Crystal, Symmetry, Theory, Unit cell volume (36 atoms) [Å³]
cubic K₂SnBr₆, Fm3̄m, DFT (PBEsol), 1167